First-principles data

Formula	Symmetry	Theory	Result
cubic molybdenum(III) chloride	#221	r2SCAN meta-GGA	volume of the conventional unit cell (Z = 1) 108.9 Å³
rhombohedral Fe1 Ir1 Mo1 Sn1	#160	PET-OMat-S (machine-learned potential)	volume of the conventional unit cell (hexagonal axes, 12 atoms) 188.4 Å³
orthorhombic cadmium diarsenide	#33	r2SCAN meta-GGA	volume of the conventional unit cell 329.7 Å³; number of atoms in the cell 12
trigonal Nb3 Ni8 Ta1	#156	PET-OMAD-S (machine-learned potential)	volume of the conventional unit cell 150.3 Å³; number of formula units Z 1
hexagonal tungsten mononitride	#186	GGA-PBEsol	volume of the conventional unit cell (Z = 2) 46.18 Å³
tetragonal Ga1 Mg1 Pd2	#123	r2SCAN meta-GGA	volume of the conventional unit cell (4 atoms) 59.65 Å³
rhombohedral Ni1 O6 Y2 Zn1	#148	GGA-PBEsol	volume of the conventional unit cell (hexagonal axes) 318.6 Å³; number of atoms in the cell 30
orthorhombic Hf2 O6 Pd1	#29	r2SCAN meta-GGA	volume of the conventional unit cell (Z = 8) 807.8 Å³
monoclinic Ge1 Si2	#15	GGA-PBE	volume of the conventional unit cell (Z = 8) 516.4 Å³; volume per atom 21.52 Å³
orthorhombic Cs1 Li4 Rb1 Sb2	#25	AM05	volume of the conventional unit cell 245.0 Å³; number of formula units Z 1; volume per atom 30.63 Å³
orthorhombic S3 Sn1 Sr1	#62	PET-OMAD-S (machine-learned potential)	volume of the conventional unit cell 465.4 Å³; number of formula units Z 4; volume per atom 23.27 Å³
CoPt3Al4	R3	HSE06 hybrid DFT	volume of the conventional unit cell (hexagonal axes) 332.6 Å³; number of atoms in the cell 24; volume per atom 13.86 Å³
LaTiO2S	P4/mmm	AM05	volume of the conventional unit cell (5 atoms) 73.89 Å³
orthorhombic O9 Sn3 Ti1 Zr2	#38	SevenNet-0 (machine-learned potential)	volume of the conventional unit cell (30 atoms) 433.9 Å³
monoclinic scandium pyrosilicate	#14	r2SCAN+rVV10	volume of the conventional unit cell (Z = 4) 495.0 Å³
trigonal Cd2 Mg1 S8 Zn5	#156	PET-OMat-S+D3(BJ) (machine-learned potential)	volume of the conventional unit cell (16 atoms) 338.7 Å³
orthorhombic Be1 Na2 Si1	#63	r2SCAN meta-GGA	volume of the conventional unit cell (Z = 4) 331.8 Å³
TlPdF3	Pm-3m	BLYP	volume of the conventional unit cell 85.38 Å³; number of atoms in the cell 5
rhombohedral strontium acetylide	#166	r2SCAN meta-GGA	volume of the conventional unit cell (hexagonal axes, 9 atoms) 149.5 Å³
Hg2GePbP4	I-4	PBE0	volume of the conventional unit cell 391.2 Å³; number of formula units Z 2
BeFeSiO4	R3	r2SCAN+U	volume of the conventional unit cell (hexagonal axes, 126 atoms) 1351 Å³; volume per atom 10.72 Å³
monoclinic Au1 La4 Ru1	#15	r2SCAN meta-GGA	volume of the conventional unit cell (24 atoms) 718.0 Å³
tetragonal Ag1 In3 P2 Te2	#115	r2SCAN+rVV10	volume of the conventional unit cell (Z = 1) 233.6 Å³; volume per atom 29.20 Å³
rhombohedral Be1 Hg3 S2 Se2	#160	GGA-PBEsol	volume of the conventional unit cell (hexagonal axes) 577.9 Å³; number of atoms in the cell 24
rhombohedral Ag5 In1	#155	PET-MAD-S 1.6 (machine-learned potential)	volume of the conventional unit cell (hexagonal axes) 325.1 Å³; number of atoms in the cell 18
tetragonal F2 H4 In1 Lu1	#139	SevenNet-l3i5 (machine-learned potential)	volume of the conventional unit cell (Z = 2) 279.9 Å³
orthorhombic Cd4 Mg1 O7 Zn2	#44	r2SCAN+D4	volume of the conventional unit cell (28 atoms) 393.5 Å³
trigonal Ba1 Ga2 Pd2 Sr1	#164	r2SCAN meta-GGA	volume of the conventional unit cell (6 atoms) 155.6 Å³
rhombohedral Au1 Ca2 Cl1 O2	#166	SevenNet-0 (machine-learned potential)	volume of the conventional unit cell (hexagonal axes) 352.6 Å³; number of atoms in the cell 18
orthorhombic Al5 As2 P3	#44	PET-MAD-S 1.6 (machine-learned potential)	volume of the conventional unit cell 429.0 Å³; number of atoms in the cell 20
monoclinic As6 Bi1 Ga4 In4 Sb1	#6	r2SCAN meta-GGA	volume of the conventional unit cell 440.8 Å³; number of formula units Z 1
tetragonal La5 Si3	#140	r2SCANh	volume of the conventional unit cell 904.0 Å³; number of atoms in the cell 32; volume per atom 28.25 Å³